Calculated properties

crystal; space group; method; result
chalcopyrite AgGaS2; I-42d; B3LYP; "volume of the unit cell 365.9 Å³; number of atoms in the cell 16"
ZrZn2Sb; I-4m2; DFT (PBEsol); unit cell volume (Z = 2) 145.0 Å³
C5H6LiN3O3; #14; r²SCAN+rVV10; unit cell volume (Z = 4) 613.4 Å³
full-Heusler Ru2HfSn; -; HSE06 hybrid DFT; "volume of the conventional unit cell 258.9 Å³; number of formula units Z 4"
YbSbO4; I41/amd; HSE06 hybrid DFT; "cell volume V 336.7 Å³; number of atoms in the cell 24; volume per atom 14.03 Å³"
Ta2NbN3; #174; MACE-MPA-0 (machine-learned potential); "volume of the conventional unit cell 68.12 Å³; number of formula units Z 1"
Li4CoPoO6; C2; r²SCAN+U; unit cell volume (Z = 2) 235.0 Å³
PbSi2O6; #162; r2SCAN meta-GGA; "unit-cell volume 87.39 Å³; number of atoms in the cell 9"